When Al₂Ta₃Zr (Fmm2, no. 42) is calculated with r2SCAN+SOC, the unit cell volume is 428.9 Å³ and the number of formula units Z is 4.
When AlGa₂Ni₃ (P3̄m1, no. 164) is calculated with LDA, the cell volume is 68.74 Å³ and the number of atoms in the cell is 6.
When Br₅Cs₂ILiSb (Cm, no. 8) is calculated with PET-OMat-S (machine-learned potential), the unit cell volume is 824.2 Å³ and the number of formula units Z is 2.
When BiPd₁₂SbY₂ (I4/mmm, no. 139) is calculated with r2SCAN, the cell volume is 543.1 Å³, the number of formula units Z is 2 and the volume per atom is 16.97 Å³.
When AlBGaN₃ (P3m1, no. 156) is calculated with MACE-MPA-0 (machine-learned potential), the volume of the conventional unit cell (Z = 1) is 56.16 Å³ and the volume per atom is 9.360 Å³.
We ran r2SCAN on AgAu₈Zn₆ (R3̄, no. 148) and found that its cell volume (hexagonal axes) is 777.2 Å³, its number of formula units Z is 3 and its volume per atom is 17.27 Å³.
We ran SevenNet-l3i5+D3(BJ) (machine-learned potential) on CaHfNaNbO₆ (F4̄3m, no. 216) and found that its volume of the unit cell is 527.2 Å³ and its number of formula units Z is 4.
When C₂VW (Pmm2, no. 25) is calculated with LDA, the cell volume V is 38.30 Å³, the number of formula units Z is 1 and the volume per atom is 9.575 Å³.
When Fr₂GeO₁₂Te₃ (R3̄m, no. 166) is calculated with r2SCAN, the cell volume (hexagonal axes, 54 atoms) is 772.7 Å³.
When CMoTi (P3m1, no. 156) is calculated with PBEsol, the unit-cell volume (Z = 1) is 36.92 Å³.
When Co₄RuW (F4̄3m, no. 216) is calculated with PET-OMat-S (machine-learned potential), the unit-cell volume (24 atoms) is 285.5 Å³ and the volume per atom is 11.90 Å³.
We ran PBEsol+D3(BJ) on AsCd₂I (P3m1, no. 156) and found that its conventional cell volume (Z = 1) is 125.1 Å³.
We ran PBEsol on ordered ZnS₀.₇₅Se₀.₂₅ (P3m1, no. 156) and found that its unit cell volume is 159.9 Å³ and its number of atoms in the cell is 8.
We ran r2SCAN on Al₃As₄In₃N₂ (P3m1, no. 156) and found that its volume of the conventional unit cell is 251.6 Å³, its number of formula units Z is 1 and its volume per atom is 20.97 Å³.
We ran PET-OMAD-S (machine-learned potential) on Nb2Mo4IrGa (Pm) and found that its unit cell volume (Z = 1) is 124.1 Å³.
We ran r2SCAN on Ni2RhPt (P4/mmm) and found that its unit cell volume (Z = 1) is 51.12 Å³.